{"formula": "monoclinic Ca2PaSb4Y", "sg": "P2/m, no. 10", "xc": "r2SCAN+rVV10", "hole mass (along b) [m_e]": 0.43, "hole mass (along [101]) [m_e]": 0.46, "hole mass (along [10−1]) [m_e]": 2.1}
{"formula": "monoclinic Cu2In2MgS5", "sg": "Cm, no. 8", "xc": "r²SCAN", "hole mass (along b) [m_e]": 0.32, "hole mass (along c) [m_e]": 2.2}
{"formula": "Cs3PbIn3Br8", "sg": "R-3m", "xc": "r2SCAN+rVV10", "hole mass (in the ab plane) [m_e]": 2.0, "hole mass (along c) [m_e]": 3.5}
{"formula": "C13H15N2O5PS", "sg": "P-1", "xc": "r2SCAN+rVV10", "hole mass (at 3° from a) [m_e]": 2.3, "hole mass (at 10° from the normal to the ac plane) [m_e]": 12}
{"formula": "monoclinic I2NpSe2", "sg": "C2/m, no. 12", "xc": "r2SCAN+rVV10", "hole mass (along b) [m_e]": 2.4, "hole mass (at 2° from c) [m_e]": 4.8, "hole mass (at 2° from the normal to the bc plane) [m_e]": 6.6}
{"formula": "hexagonal B2Cl3O6Pr3", "sg": "P63/m, no. 176", "xc": "r²SCAN", "hole mass (in the ab plane) [m_e]": 1.9, "hole mass (along c) [m_e]": 23}
{"formula": "monoclinic U3F12·H2O", "sg": "Cm, no. 8", "xc": "r2SCAN+U", "hole mass (at 7° from the normal to the bc plane) [m_e]": 32}
{"formula": "orthorhombic C9H5NO3", "sg": "Pbcn, no. 60", "xc": "r2SCAN+rVV10", "hole mass (along a) [m_e]": 9.5, "hole mass (along c) [m_e]": 17}
{"formula": "orthorhombic Ni3Rb2Se4", "sg": "Fmmm, no. 69", "xc": "r2SCAN+rVV10", "hole mass (along b) [m_e]": 0.99, "hole mass (along a) [m_e]": 1.0, "hole mass (along c) [m_e]": 36}
{"formula": "rhombohedral Bi2Sn3Te6", "sg": "R-3m, no. 166", "xc": "r2SCAN+rVV10", "hole mass (in the ab plane) [m_e]": 0.23, "hole mass (along c) [m_e]": 1.2}
{"formula": "tetragonal C2F2O5", "sg": "P41212, no. 92", "xc": "r2SCAN+rVV10", "hole mass (in the ab plane) [m_e]": 16, "hole mass (along c) [m_e]": 11}
{"formula": "trigonal F6FeLiMn", "sg": "P321, no. 150", "xc": "r2SCAN+U", "hole mass (in the ab plane) [m_e]": 3.8, "hole mass (along c) [m_e]": 2.8}
{"formula": "orthorhombic CoHg2KO4", "sg": "I222, no. 23", "xc": "r2SCAN+U", "hole mass (along a) [m_e]": 0.64, "hole mass (along b) [m_e]": 1.8, "hole mass (along c) [m_e]": 4.7}
{"formula": "monoclinic CoCr2SSe3", "sg": "Cm, no. 8", "xc": "r²SCAN", "hole mass (along b) [m_e]": 0.62, "hole mass (at 4° from the normal to the ab plane) [m_e]": 0.85, "hole mass (at 4° from a) [m_e]": 1.8}
{"formula": "triclinic F6Na4O2", "sg": "P-1, no. 2", "xc": "r²SCAN", "hole mass (at 8° from b) [m_e]": 10, "hole mass (at 8° from the normal to the bc plane) [m_e]": 49}
{"formula": "Rb2PrTmS4", "sg": "P2/m", "xc": "r2SCAN+rVV10", "hole mass (along a) [m_e]": 0.64, "hole mass (along b) [m_e]": 0.67, "hole mass (normal to the ab plane) [m_e]": 3.9}
{"formula": "monoclinic Bi2MnNiO6", "sg": "C2/c, no. 15", "xc": "r2SCAN+U", "hole mass (at 13° from c) [m_e]": 1.4, "hole mass (at 13° from the normal to the bc plane) [m_e]": 2.2, "hole mass (along b) [m_e]": 5.0}
{"formula": "orthorhombic MnOSSr", "sg": "Cmc21, no. 36", "xc": "r²SCAN", "hole mass (along c) [m_e]": 4.9, "hole mass (along b) [m_e]": 5.7, "hole mass (along a) [m_e]": 6.2}
{"formula": "K2NiF5", "sg": "P4/mmm", "xc": "r2SCAN+U", "hole mass (along c) [m_e]": 0.63}
{"formula": "monoclinic MnSO4·4H2O", "sg": "P21/c, no. 14", "xc": "r2SCAN+U+rVV10", "hole mass (at 16° from the normal to the ab plane) [m_e]": 8.7, "hole mass (at 16° from a) [m_e]": 12}
{"formula": "monoclinic NiO7P2", "sg": "C2, no. 5", "xc": "r2SCAN+U", "hole mass (at 17° from a) [m_e]": 2.9, "hole mass (at 17° from the normal to the ab plane) [m_e]": 5.8, "hole mass (along b) [m_e]": 26}
{"formula": "monoclinic CrF6Rb2Sn", "sg": "C2/m, no. 12", "xc": "r2SCAN+U", "hole mass (at 17° from the normal to the bc plane) [m_e]": 3.4, "hole mass (at 17° from c) [m_e]": 6.9, "hole mass (along b) [m_e]": 8.2}
{"formula": "orthorhombic Ba2NpO5Rb", "sg": "Immm, no. 71", "xc": "r²SCAN", "hole mass (along b) [m_e]": 15}
{"formula": "orthorhombic S2Te", "sg": "Pbcn, no. 60", "xc": "r2SCAN+rVV10", "hole mass (along c) [m_e]": 0.49, "hole mass (along a) [m_e]": 0.78, "hole mass (along b) [m_e]": 1.3}